| Compound | Space group | Theory | Result |
|---|---|---|---|
| tetragonal SnZrPo | P4/nmm, No. 129 | r2SCAN meta-GGA | volume of the conventional unit cell (Z = 2) 155.5 Å³ |
| orthorhombic Co3Fe3Ti2TaSi3 | Imm2, No. 44 | r2SCAN meta-GGA | volume of the unit cell (Z = 2) 282.9 Å³ |
| GeSiCSn | P-4m2 | DFT-LDA | unit cell volume (8 atoms) 139.2 Å³ |
| orthorhombic Co2CrMoB6 | Amm2, No. 38 | GGA-PBE | unit-cell volume (Z = 2) 161.6 Å³ |
| Ti2Co3Ni3 | P-6m2 | r2SCAN meta-GGA | volume of the conventional unit cell (Z = 1) 92.32 Å³ |
| M'-TaLuO4 | - | GGA-PBEsol | cell volume V (12 atoms) 141.6 Å³ |
| Mg2Zn3CdO6 | Cm | GGA-PBE | volume of the conventional unit cell (24 atoms) 317.4 Å³; volume per atom 13.22 Å³ |
| Pb3S2I2 | R-3m | r²SCAN+rVV10 | unit cell volume (hexagonal axes, 21 atoms) 678.9 Å³ |
| orthorhombic AgCO3 | Pmn21, No. 31 | rev-vdW-DF2 | cell volume V 145.3 Å³; number of atoms in the cell 10; volume per atom 14.53 Å³ |
| tetragonal GaZr2 | I4/mcm, No. 140 | r2SCAN meta-GGA | unit cell volume (Z = 4) 244.3 Å³ |
| rhombohedral Zn3MgSb3 | R-3, No. 148 | r²SCAN+rVV10 | unit-cell volume (hexagonal axes) 1003 Å³; number of formula units Z 6 |
| orthorhombic Au3Hf | Pmmn, No. 59 | r2SCAN meta-GGA | conventional cell volume 143.6 Å³; number of formula units Z 2 |